First-principles data

r2SCAN+rVV10 with HSE06 band edges predicts that F_S in monoclinic Mg3Se2S [Cc, No. 9] (defect formation energy minimized over growth conditions) has a formation energy ΔEf with the Fermi level at the center of the bandgap of 0.80 eV.
r2SCAN+rVV10 with HSE06 band edges predicts that Si_P in triclinic NaP15 (sodium phosphide) [P-1, No. 2] (Wyckoff position 2i (0.34, 0.69, 0.93), at the chemical potential limit that most favours the defect) (remark: further charges may be stable) has a formation energy ΔEf with the Fermi level at the center of the bandgap of 1.28 eV.
r2SCAN with HSE06 band edges predicts that Vac_Cu in cubic Y3Cu3Sb4 (yttrium copper antimonide) [I-43d, No. 220] (defect formation energy minimized over growth conditions) has a formation energy ΔEf with the Fermi level at the center of the bandgap of 0.34 eV.
r2SCAN with HSE06 band edges predicts that S_P in monoclinic BaPt2P3 (barium platinum phosphide) [P2_1/c, No. 14] (4e site at (0.07, 0.12, 0.57), most favorable growth conditions for the defect) has a formation energy ΔEf with the Fermi level at the center of the bandgap of 1.11 eV.
r2SCAN with HSE06 band edges gives Tb on Mg's site in Cs4Mg3H10 [Cmce] (site 8f at 0 0.12 0.84, in equilibrium with the phases into which the crystal would decompose) a formation energy ΔEf with the Fermi level at the center of the bandgap of 0.72 eV.
r2SCAN with HSE06 band edges predicts that Vac_In in rhombohedral Y3InO6 (yttrium indium oxide) [R-3, No. 148] (3b site (0, 0, 0.5), under growth conditions most favorable to the defect) has a formation energy ΔEf with the Fermi level at the center of the bandgap of 3.26 eV.
r2SCAN+rVV10 with HSE06 band edges predicts that N on Te's site in GaAlTe3 [Cc] (site 4a at 0.36 0.42 0.62, in the growth that favours it most) has a formation energy ΔEf with the Fermi level at the center of the bandgap of 2.18 eV.
r2SCAN with HSE06 band edges gives S on In's site in MgIn2S4 [Fd-3m] (in the growth that favours it most) (remark: further charges may be stable) a formation energy ΔEf with the Fermi level at the center of the bandgap of 2.41 eV.